First-principles data

[r²SCAN] LaZrPd4Al2 in P-6m2: states at the Fermi level = 0.71 per eV per atom
[r²SCAN+U+rVV10] RbPbCoCl5 in C2/c: largest spin moment within a sphere = 2.60 μB
[HSE06 with spin–orbit coupling] InGaAs (In content 62.5%)/In0.4375Al0.125Ga0.4375As heterojunction grown on InP(001): electron barrier from the first layer into the second = 0.238 eV, hole barrier from the first layer into the second = 0.0640 eV, calculated first layer's gap = 0.536 eV, calculated second layer's gap = 0.837 eV
[r²SCAN+rVV10] C31H32BrN3O3 in P1: electrons per atom (filled shells, N 2p) = 3.5, band centre from the valence band top (filled shells, N 2p) = -4.03 eV, electrons per atom (filled shells, Br 4p) = 5.0, band centre from the valence band top (filled shells, Br 4p) = -2.48 eV
[r²SCAN] Zr2Pt2InSb in I-42d: electrons per atom (filled shells, In 5p) = 2.5, band centre from the valence band top (filled shells, In 5p) = -2.12 eV, electrons per atom (filled shells, Sb 5s) = 1.6, band centre from the valence band top (filled shells, Sb 5s) = -10.04 eV, electrons per atom (filled shells, Sb 5p) = 3.6, band centre from the valence band top (filled shells, Sb 5p) = -3.51 eV
[r²SCAN+rVV10] Ca2ScGaTe5 in Cmc2_1: hole mass (along a) = 0.49 m_e, hole mass (along c) = 0.59 m_e, hole mass (along b) = 0.96 m_e
[r²SCAN] Ag2AlSbS4 in P1: strongest infrared line = 461 cm-1, strongest infrared line's intensity = 807 km/mol, total infrared intensity = 3608 km/mol, highest polar longitudinal frequency = 494 cm-1
[r²SCAN] Nb2AlC MAX phase in P6_3/mmc: plasma energy (a) = 5.6 eV, plasma energy (c) = 2.5 eV
[r²SCAN] LaRh2Al3 in P6/mmm: field gradient Vzz (La) = 21.7 ×10²¹ V/m², field gradient's asymmetry (La) = 0.00, quadrupole coupling size (La) = 108 MHz, highest NQR line (La) = 23.2 MHz, field gradient Vzz (Rh) = 3.71 ×10²¹ V/m², field gradient's asymmetry (Rh) = 0.00
[r²SCAN with HSE06 band edges] barium digermanide in Pnma, Ga dopant on a Ge site (Ga_Ge), 4c lattice site at (0.42, 0.25, 0.59) in reduced coordinates: transition level above valence band (0/-1) = 0.26 eV, transition level below conduction band (0/-1) = 0.73 eV
[r²SCAN] HgZn3Sb8 in P21, (10-2) surface: surface energy = 0.33 J/m²
[r²SCAN] KY2CuS4 in Cmcm, (001) face, outermost layer half a layer of KCuS, subsurface S, from the bulk band edges: surface electron affinity = 3.44 eV
[r²SCAN+rVV10] ThTe2Cl2 in C2/m: quadrupole coupling size (Cl) = 8.85 MHz, highest NQR line (Cl) = 4.87 MHz
[SCAN+rVV10] InAl4P2As3 in Cm (remark: doubtful: it includes the strain energy of another functional's geometry): formation energy = -0.57 eV per atom
[r²SCAN] Sc3HfIr2 in Pmc2_1: states at the Fermi level per eV per atom of its element (Sc 3d) = 1.00, states at the Fermi level per eV per atom of its element (Hf 5d) = 1.04, states at the Fermi level per eV per atom of its element (Ir 5d) = 0.23
[r²SCAN] Co7Rh in P-6m2: formation energy = 0.03 eV per atom
[r²SCAN] ScZrFeRh in P4mm: permittivity at 633 nm (ε1) = 1.1, permittivity at 633 nm (ε2) = 22
[r²SCAN] Au6AlGe in I4/mmm: density = 15.2 g/cm³
[r²SCAN] Ti3GeCN in P-3m1: states at the Fermi level = 0.34 per eV per atom
[r²SCAN] barium hexagallate in P6_3mc (remark: signs depend on the cell's orientation): Pockels coefficient (r33) = 1.79 pm/V, Pockels coefficient (r13) = 0.35 pm/V, Pockels coefficient (r51) = -0.03 pm/V
[r²SCAN+rVV10] HgZnTe2 in Pmc2_1, (110) face, outermost layer HgZnTe2, subsurface HgZnTe2: outer atoms move out from slab middle (Zn) = -0.70 Å, outer atoms move out from slab middle (Hg) = -0.64 Å
[r²SCAN with HSE06 band edges] KS2O3 in Cc, S vacancy, site 4a at 0.38 0.14 0.84 (remark: further charges may be stable): zero phonon line (hole capture at charge -1) = 3.64 eV, relaxation energy (hole capture at charge -1) = 2.30 eV, mean phonon energy (hole capture at charge -1) = 35 meV, lower bound on the Huang Rhys factor (hole capture at charge -1) = 65.7, classical barrier to nonradiative capture (hole capture at charge -1) = 0.20 eV, emission peak if radiative (hole capture at charge -1) = 1.35 eV
[HSE06 with spin–orbit coupling] wurtzite cadmium(II) telluride in P6_3mc, holes in the valence band: Seebeck coefficient at 900 K (doping 1e+18 per cm³) = 620 μV/K, Seebeck coefficient at 900 K (doping 1e+19 per cm³) = 423 μV/K, Seebeck coefficient at 900 K (doping 1e+20 per cm³) = 232 μV/K, Seebeck coefficient at 900 K (doping 1e+21 per cm³) = 82 μV/K
[r²SCAN] CaPd4Au8 in I4/mmm: interband ε2 (0.5 eV) = 92, interband ε2 (0.75 eV) = 53, interband ε2 (1 eV) = 28, interband ε2 (1.25 eV) = 20, interband ε2 (1.5 eV) = 17, interband ε2 (2 eV) = 14
[r²SCAN+U] Sr2CuFeO6 in P4/mmm: electrons per atom (filled shells, Cu 3d) = 8.9, band centre from the Fermi level (filled shells, Cu 3d) = -4.43 eV, electrons per atom (filled shells, Fe 3d) = 5.6, band centre from the Fermi level (filled shells, Fe 3d) = -5.66 eV, electrons per atom (filled shells, O 2p) = 5.0, band centre from the Fermi level (filled shells, O 2p) = -2.24 eV
[r²SCAN] Ag2MgTiS4 in I-4 (remark: without LO-TO splitting): highest zone-center phonon frequency = 407 cm⁻¹
[r²SCAN] CrPt9Zn2 in P4/mmm: quadrupole coupling size (Zn) = 0.364 MHz, highest NQR line (Zn) = 0.103 MHz
[r²SCAN] Cd4Zn3S5Te2 in R3m, +1% equibiaxial strain in (0001), other strain components zero: energy relative to the unstrained cell = 1.905 meV/atom, mean in-plane stress, positive in tension = 1.176 GPa
[r²SCAN+U] BaFe(AsO4)2 in C2/m: formation energy = -1.80 eV per atom
[Boltzmann equation in r²SCAN+rVV10] Be9Sb2SiTe8 in P-4m2: ratio of the best direction's lattice thermal conductivity to the worst's at 300 K by the Boltzmann equation in r2SCAN = 1.28, lattice thermal conductivity in its worst direction at 300 K by the Boltzmann equation in r2SCAN = 35.13 W/(m K), mean width of the phonons, as a share of their frequency, at 300 K by the Boltzmann equation in r2SCAN = 0.21 %, mean lattice thermal conductivity in r2SCAN with dispersion forces at 300 K = 41.6 W/(m K)
[r²SCAN with HSE06 band edges] Rb2Na3ReO6 in C2/m, Mo dopant on a Re site (Mo_Re) (remark: further charges may be stable): zero phonon line (electron capture at charge 0) = 1.91 eV, relaxation energy (electron capture at charge 0) = 1.26 eV, mean phonon energy (electron capture at charge 0) = 42 meV, lower bound on the Huang Rhys factor (electron capture at charge 0) = 30.2, classical barrier to nonradiative capture (electron capture at charge 0) = 0.08 eV
[r²SCAN+rVV10 with HSE06 band edges] C2/m TaSb2(10-1) on R3m GeTe(11-20) (remark: this method failed a lab check: a barrier's change between two metals on one substrate): electron barrier = 0.77 eV